First-principles data

| formula | symmetry | method | theoretical E_g [eV] |
|---|---|---|---|
| rhombohedral FeCrY2 | R3m, no. 160 | r2SCAN meta-GGA | 0.00 |
| Ca3N26 | P-1 | HSE06 hybrid DFT | 0.00 |